## Cd2Zn3S2Te3 [R3m]
LDA results
volume of the unit cell (hexagonal axes, 30 atoms): 764.7 Å³

## VRh3Ge2 [Pmc21]
r2SCAN results
volume of the conventional unit cell: 171.5 Å³
number of atoms in the cell: 12